Computed values

PBEsol predicts that F on the N site (site 3 of 8) in Cr2WMoN4 [P3m1, no. 156] (4.17% F substitution) has a density of states N(E) averaged over approximately E_F ± 0.4 eV of 0.591 states/eV per atom.
r2SCAN gives FePtCuNi2 [Pm, no. 6] (43% unlike-species pairs, Pm ordering) a density of states N(E) averaged over approximately E_F ± 0.4 eV of 0.797 states/eV per atom, a spin polarization near E_F of -59.78 % and a maximum atom-resolved spin moment of 3.003 Bohr magnetons.